First-principles data

crystal & space group & system & theory & remark & mean velocity of electrons over their first 50 nm at 100 kV/cm [10⁷ cm/s] & electron mobility along the field by Monte Carlo [cm²/(V s)] \\
\hline
CdCa2As2 & Cmc21 & bands: hse06, direction: fastest, kelvin: 300, field: 100, length: 50, height: 0.56 & ensemble Monte Carlo (on r²SCAN's valleys corrected by HSE06, with an input set by hand) & with an input chosen by hand & 2.26 & 590 \\